First-principles data

Q: What does r²SCAN shifted to the HSE06 gap give for F₃NaO₈Pr₂S₂ (space group C2/c, #15)?
A: The long-wavelength refractive index is 1.66, the high-frequency dielectric constant is 2.74, the refractive index n (λ = 589 nm) is 1.67, the double refraction at long wavelengths is 0.026, the birefringence at 589 nm is 0.027 and the Abbe value is 76.